DFT results

1. AgBi4F13 (I-4), Bi vacancy: r2SCAN with HSE06 band edges (remark: further charges may be stable) unpaired electrons (charge -2) 1, unpaired electrons (charge -3) 0.00
2. Li2Pt(IO3)6 (P3), O vacancy, site 3d at 0.22 0.12 0.22: r2SCAN with HSE06 band edges (remark: further charges may be stable) unpaired electrons (charge +2) 0.00, unpaired electrons (charge +1) 1, unpaired electrons (charge 0) 0.00
3. ordered BeGeAs0.5P1.5 (C2), vanadium substituting for germanium: r2SCAN with HSE06 band edges unpaired electrons (charge 0) 1, unpaired electrons (charge -1) 2
4. double perovskite ScNaCs2F6, point defect Va_Na: r2SCAN with HSE06 band edges (remark: further charges may be stable) unpaired electrons (charge 0) 1, unpaired electrons (charge -1) 0.00